When Cu on the Mg site in CuMg₂InS₄ (I-42m) is calculated with r2SCAN with HSE06 band edges, the unpaired electron count at charge 0 is 1 and the unpaired electron count at charge -1 is 0.00.
We ran r2SCAN with HSE06 band edges on a Be monovacancy in B3 BeS and found that its unpaired electron count at charge -1 is 1 and its unpaired electron count at charge -2 is 0.00.
We ran r2SCAN+rVV10 with HSE06 band edges on a K monovacancy in cubic K₃Sb (Fm-3m) (8c site (0.25, 0.25, 0.25)) (remark: further charges may be stable) and found that its unpaired electron count at charge 0 is 1 and its unpaired electron count at charge -1 is 0.00.
When Si on the N site in SrSiN₂ (P2₁/c) (atomic position 4e: 0.28, 0.73, 0.12) is calculated with r2SCAN with HSE06 band edges (remark: further charges may be stable), the unpaired electron count at charge +3 is 0.00, the unpaired electron count at charge 0 is 1 and the unpaired electron count at charge -1 is 0.00.
We ran r2SCAN with HSE06 band edges on Al on Ti's site in Zn2TiO4 (P4322) and found that its unpaired electron count at charge +1 is 0.00, its unpaired electron count at charge 0 is 1 and its unpaired electron count at charge -1 is 0.00.
We ran r2SCAN with HSE06 band edges on a native Ba interstitial in Ba₃Al₄O₉ (P-1) (remark: further charges may be stable) and found that its unpaired electron count at charge +2 is 0.00 and its unpaired electron count at charge +1 is 1.
We ran r2SCAN with HSE06 band edges on a Co dopant on an Al site in AlN and found that its unpaired electron count at charge +2 is 0.00, its unpaired electron count at charge +1 is 5, its unpaired electron count at charge 0 is 4, its unpaired electron count at charge -1 is 3 and its unpaired electron count at charge -2 is 2.
When a Ni dopant on a Mg site in wurtzite MgTe is calculated with r2SCAN+rVV10 with HSE06 band edges, the unpaired electron count at charge +1 is 3, the unpaired electron count at charge 0 is 2 and the unpaired electron count at charge -1 is 1.